Simulation summary

| Compound | Space group | Method | Result |
|---|---|---|---|
| ordered In0.5Al0.5PSe4 | P222 | r2SCAN+rVV10 | electric field gradient Vzz at In -7.15 ×10²¹ V/m²; In quadrupolar asymmetry parameter ηQ 0.54; magnitude of CQ(In) 133 MHz; highest In NQR frequency 21.7 MHz; electric field gradient Vzz at Al 1.11 ×10²¹ V/m²; Al quadrupolar asymmetry parameter ηQ 0.66 |
| In2Al | C2/c | r2SCAN | electric field gradient Vzz at In -3.45 ×10²¹ V/m²; In quadrupolar asymmetry parameter ηQ 0.21; magnitude of CQ(In) 64.4 MHz; highest In NQR frequency 10.7 MHz; electric field gradient Vzz at Al -0.77 ×10²¹ V/m²; Al quadrupolar asymmetry parameter ηQ 0.08 |
| Ga16Ir7Zr6 | Fm-3m | r2SCAN | electric field gradient Vzz at Zr 7.86 ×10²¹ V/m²; Zr quadrupolar asymmetry parameter ηQ 0.00; magnitude of CQ(Zr) 33.4 MHz; highest Zr NQR frequency 10.0 MHz |
| Cr5C2 | C2/c | r2SCAN | electric field gradient Vzz at C -0.67 ×10²¹ V/m²; C quadrupolar asymmetry parameter ηQ 0.85 |
| CuCaSrTe3 | Cmcm | r2SCAN+rVV10 | electric field gradient Vzz at Sr -2.56 ×10²¹ V/m²; Sr quadrupolar asymmetry parameter ηQ 0.36; magnitude of CQ(Sr) 18.9 MHz; highest Sr NQR frequency 3.11 MHz; electric field gradient Vzz at Ca -0.28 ×10²¹ V/m²; Ca quadrupolar asymmetry parameter ηQ 0.21 |
| ScCu6O8Cl | Fm-3m | r2SCAN | electric field gradient Vzz at O -10.1 ×10²¹ V/m²; O quadrupolar asymmetry parameter ηQ 0.06; magnitude of CQ(O) 6.22 MHz; highest O NQR frequency 1.87 MHz |
| K2SbF6 | P42/mnm | r2SCAN | electric field gradient Vzz at K 1.10 ×10²¹ V/m²; K quadrupolar asymmetry parameter ηQ 0.68; magnitude of CQ(K) 1.60 MHz; highest K NQR frequency 0.860 MHz; electric field gradient Vzz at Sb 2.73 ×10²¹ V/m²; Sb quadrupolar asymmetry parameter ηQ 0.57 |
| AlLaCa2 | P4mm | r2SCAN | electric field gradient Vzz at La -3.63 ×10²¹ V/m²; La quadrupolar asymmetry parameter ηQ 0.00; magnitude of CQ(La) 18.1 MHz; highest La NQR frequency 3.88 MHz; electric field gradient Vzz at Al -1.12 ×10²¹ V/m²; Al quadrupolar asymmetry parameter ηQ 0.00 |
| Ti2MnLi2S6 | C2/m | r2SCAN | electric field gradient Vzz at Li 0.017 ×10²¹ V/m²; Li quadrupolar asymmetry parameter ηQ 0.26; magnitude of CQ(Li) 0.017 MHz; highest Li NQR frequency 0.009 MHz; electric field gradient Vzz at Mn 1.46 ×10²¹ V/m²; Mn quadrupolar asymmetry parameter ηQ 0.90 |
| orthorhombic perovskite GaHoO3 | - | r2SCAN | electric field gradient Vzz at Ga 1.88 ×10²¹ V/m²; Ga quadrupolar asymmetry parameter ηQ 0.48; magnitude of CQ(Ga) 7.79 MHz; highest Ga NQR frequency 4.04 MHz |
| Bi2AgO3F | P21/m | r2SCAN+rVV10 | electric field gradient Vzz at Ag -17.9 ×10²¹ V/m²; Ag quadrupolar asymmetry parameter ηQ 0.04; electric field gradient Vzz at F -2.40 ×10²¹ V/m²; F quadrupolar asymmetry parameter ηQ 0.22 |
| Pd3MgCa4 | I4/mcm | r2SCAN | electric field gradient Vzz at Ca -1.19 ×10²¹ V/m²; Ca quadrupolar asymmetry parameter ηQ 0.29; magnitude of CQ(Ca) 1.17 MHz; highest Ca NQR frequency 0.248 MHz; electric field gradient Vzz at Mg 0.34 ×10²¹ V/m²; Mg quadrupolar asymmetry parameter ηQ 0.00 |
| NbTl2Cl6 | I4/mmm | r2SCAN+rVV10 | electric field gradient Vzz at Tl -2.79 ×10²¹ V/m²; Tl quadrupolar asymmetry parameter ηQ 0.00; electric field gradient Vzz at Nb 10.2 ×10²¹ V/m²; Nb quadrupolar asymmetry parameter ηQ 0.00; magnitude of CQ(Nb) 79.2 MHz; highest Nb NQR frequency 13.2 MHz |
| Pt4ZrScSi2 | Amm2 | r2SCAN | electric field gradient Vzz at Sc -1.19 ×10²¹ V/m²; Sc quadrupolar asymmetry parameter ηQ 0.41; magnitude of CQ(Sc) 6.33 MHz; highest Sc NQR frequency 1.33 MHz; electric field gradient Vzz at Zr -2.47 ×10²¹ V/m² |
| AlAg3Ca2Ge4 | P-4m2 | r2SCAN | electric field gradient Vzz at Ca 1.20 ×10²¹ V/m²; Ca quadrupolar asymmetry parameter ηQ 0.17; magnitude of CQ(Ca) 1.18 MHz; highest Ca NQR frequency 0.252 MHz; electric field gradient Vzz at Al -1.01 ×10²¹ V/m²; Al quadrupolar asymmetry parameter ηQ 0.00 |
| TlCsSbF5 | Cmcm | r2SCAN | electric field gradient Vzz at Sb -32.0 ×10²¹ V/m²; Sb quadrupolar asymmetry parameter ηQ 0.12; magnitude of CQ(Sb) 421 MHz; highest Sb NQR frequency 126 MHz |
| Mg3Ca2Sr2 | Cmmm | r2SCAN | electric field gradient Vzz at Sr 2.01 ×10²¹ V/m²; Sr quadrupolar asymmetry parameter ηQ 0.44; magnitude of CQ(Sr) 14.8 MHz; highest Sr NQR frequency 2.43 MHz; electric field gradient Vzz at Ca -0.73 ×10²¹ V/m²; Ca quadrupolar asymmetry parameter ηQ 0.67 |
| Ga2PdRh | P4/mmm | r2SCAN | electric field gradient Vzz at Ga -3.15 ×10²¹ V/m²; Ga quadrupolar asymmetry parameter ηQ 0.99; magnitude of CQ(Ga) 13.0 MHz; highest Ga NQR frequency 7.50 MHz |
| Sn2Na3Cl7 | Cmc21 | r2SCAN+rVV10 | electric field gradient Vzz at Sn -6.80 ×10²¹ V/m²; Sn quadrupolar asymmetry parameter ηQ 0.23 |
| C4H16I4N2O2Sn | P21/c | r2SCAN+rVV10 | electric field gradient Vzz at O -17.2 ×10²¹ V/m²; O quadrupolar asymmetry parameter ηQ 0.83; magnitude of CQ(O) 10.7 MHz; highest O NQR frequency 2.90 MHz |
| EuFrPS4 | P21/m | r2SCAN+rVV10 | electric field gradient Vzz at P 0.85 ×10²¹ V/m²; P quadrupolar asymmetry parameter ηQ 0.98 |
| Fe2BaF8 | C2 | r2SCAN+U | electric field gradient Vzz at Ba 1.10 ×10²¹ V/m²; Ba quadrupolar asymmetry parameter ηQ 0.63; magnitude of CQ(Ba) 6.25 MHz; highest Ba NQR frequency 3.32 MHz; electric field gradient Vzz at Fe 2.71 ×10²¹ V/m²; Fe quadrupolar asymmetry parameter ηQ 0.52 |
| CsNa2Sn2Cl7 | Imm2 | r2SCAN+rVV10 | electric field gradient Vzz at Cs -1.50 ×10²¹ V/m²; Cs quadrupolar asymmetry parameter ηQ 0.28; magnitude of CQ(Cs) 0.124 MHz; highest Cs NQR frequency 0.026 MHz; electric field gradient Vzz at Na 0.26 ×10²¹ V/m²; Na quadrupolar asymmetry parameter ηQ 0.66 |
| NiLaBC | P4/nmm | r2SCAN | electric field gradient Vzz at C -2.25 ×10²¹ V/m²; C quadrupolar asymmetry parameter ηQ 0.00 |